Calculated properties

a-Te-Sb-Ge (36 at.% Sb and 8 at.% Ge, balance Te)
functional: r²SCAN with HSE06's shift
remark: a learned potential made the glass; this method failed a lab check: Tauc gap, between like materials
calculated optical band gap (Tauc): 0.544 eV

a-S-Ge-Sb-Te (23 at.% Ge, 20 at.% Sb and 19 at.% Te, balance S)
functional: r²SCAN with HSE06's shift
remark: a learned potential made the glass; this method failed a lab check: Tauc gap, between like materials
calculated optical band gap (Tauc): 1.007 eV

amorphous silicon aluminum germanium oxide (Al/(Si+Al+Ge) = 0.28, Ge/(Si+Al+Ge) = 0.18)
functional: r²SCAN with HSE06's shift
remark: a learned potential made the glass
calculated optical band gap (Tauc): 5.444 eV
n at 633 nm: 1.545

amorphous Ta60Si40 oxide
functional: r²SCAN with HSE06's shift
remark: a learned potential made the glass
calculated optical band gap (Tauc): 4.889 eV
n at 633 nm: 1.854

amorphous tantalum zirconium titanium oxide (Ta0.82Zr0.12Ti0.06O2.41)
functional: r²SCAN with HSE06's shift
remark: a learned potential made the glass
calculated optical band gap (Tauc): 4.670 eV
n at 633 nm: 2.082

amorphous Zr55Al45 oxynitride with 10% N
functional: r²SCAN with HSE06's shift
remark: a learned potential made the glass
calculated optical band gap (Tauc): 4.250 eV
n at 633 nm: 2.084

amorphous La42Zr39Hf19 oxide
functional: r²SCAN with HSE06's shift
remark: a learned potential made the glass
calculated optical band gap (Tauc): 5.255 eV
n at 633 nm: 2.107

a-Sb-Te-As (40 at.% Te and 16 at.% As, balance Sb)
functional: r²SCAN with HSE06's shift
remark: a learned potential made the glass; this method failed a lab check: Tauc gap, between like materials
calculated optical band gap (Tauc): 0.481 eV

a-Hf-Si-O (cation ratio Hf:Si = 82:18)
functional: r²SCAN with HSE06's shift
remark: a learned potential made the glass
calculated optical band gap (Tauc): 5.683 eV
n at 633 nm: 1.996

a-Te-Se-Ge (35 at.% Se and 26 at.% Ge, balance Te)
functional: r²SCAN with HSE06's shift
remark: a learned potential made the glass; this method failed a lab check: Tauc gap, between like materials
calculated optical band gap (Tauc): 0.958 eV

a-Ge3Se3S4
functional: r²SCAN with HSE06's shift
remark: a learned potential made the glass; this method failed a lab check: Tauc gap, between like materials
calculated optical band gap (Tauc): 2.123 eV

amorphous aluminum tantalum zirconium oxide (Ta/(Al+Ta+Zr) = 0.31, Zr/(Al+Ta+Zr) = 0.07)
functional: r²SCAN with HSE06's shift
remark: a learned potential made the glass
calculated optical band gap (Tauc): 5.091 eV
n at 633 nm: 1.896